Simulation summary

At the r2SCAN+rVV10 level, P63/mmc BN(0001) on Fm-3m Pd(111) (remark: this method missed its lab check) shows an electronic contribution to the film's out-of-plane dielectric constant of 2.73. At the r2SCAN+rVV10 level, Si2N2O(110) (Cmc21) grown on NiSi(001) (Pnma) (remark: this method missed its lab check) shows an electronic contribution to the film's out-of-plane dielectric constant of 3.20. According to r2SCAN+rVV10, I41/amd TiO2(101) on P42/mnm RuO2(100) (remark: this method missed its lab check) has an electronic contribution to the film's out-of-plane dielectric constant of 5.90. At the r2SCAN+rVV10 level, Si2N2O(100) (Cmc21) grown on Al(111) (Fm-3m) (remark: this method missed its lab check) shows an electronic contribution to the film's out-of-plane dielectric constant of 3.03.